## C12H18BaN8O10 [No. 5], holes
r2SCAN+SOC results
maximum S²σ/τ at 300 K: 14 ×10¹⁰ W/(m K² s)
maximum S²σ/τ at 600 K: 17 ×10¹⁰ W/(m K² s)
maximum S²σ/τ at 900 K: 19 ×10¹⁰ W/(m K² s)

## ScNbC2 [No. 194]
DFT-r2SCAN results
Drude plasma energy ħΩ_p: 3.45 eV
square root of the mean-square Fermi velocity: 5.79 ×10⁵ m/s
resistivity–mean free path product (ρλ): 24.5 ×10⁻¹⁶ Ω m²
lowest free-carrier plasma energy: 3.10 eV
ħω_p (max): 4.05 eV
best-axis ρλ: 18.9 ×10⁻¹⁶ Ω m²